{"compound": "zinc blende GaAs", "system": "complex formed by a gallium vacancy defect and boron incorporated on the gallium sublattice (VGa–BGa)", "method": "HSE06", "remark": "B_Ga–v_Ga can rearrange into a lower defect; shallow levels aren't counted", "highest stable charge state q_max [e]": 0, "min. stable charge state [e]": -3}
{"compound": "C14 YbOs2", "method": "r²SCAN", "remark": "metallic, and in good metals electrons carry most of the heat", "B/G": 4.10, "longitudinal speed of sound [km s⁻¹]": 4.04, "shear-wave speed c_s [km s⁻¹]": 1.73, "average elastic wave velocity v_m [km s⁻¹]": 1.96, "Debye temperature [K]": 225, "minimum phonon thermal conductivity [W/(m·K)]": 0.62}
{"compound": "LuMnSi", "space_group": "Pnma", "method": "r²SCAN", "heat of formation [eV per atom]": -0.66}
{"compound": "C8H18N2S4", "space_group": "No. 12", "method": "r2SCAN+D3(BJ)", "ρ_calc [g cm⁻³]": 1.310, "average nearest-neighbour interatomic distance [Å]": 1.185, "unit-cell parameter a [Å]": 14.46, "unit-cell parameter b [Å]": 7.146, "c [Å]": 6.660, "β (conventional cell) [°]": 94.78}
{"compound": "Zn2SnSiN4", "space_group": "No. 31", "system": "oxygen incorporated on the nitrogen sublattice (ON), site 2a at 0 0.68 0.33", "method": "r2SCAN with HSE06 band edges", "(+/0) defect level above the top of the valence band [eV]": 2.52, "(+/0) defect level below the bottom of the conduction band [eV]": 0.03}
{"compound": "Ba3Rh2Zn4", "space_group": "No. 12", "method": "r²SCAN", "V_zz(Rh) [×10²¹ V/m²]": 4.68, "quadrupole asymmetry parameter for rhodium": 0.04}
{"compound": "OsMo2Te4", "space_group": "No. 2", "system": "temperature: 600, bands: hse06, carriers: electrons, doping: 19", "method": "strained cells' levels (r2SCAN, without spin-orbit coupling)", "CBM deformation potential E_def [eV]": 0.9}
{"compound": "SrSnF6", "space_group": "No. 148", "method": "HSE06", "lowest optical-branch frequency at the BZ center (negative for an imaginary mode) [cm⁻¹]": 22.29}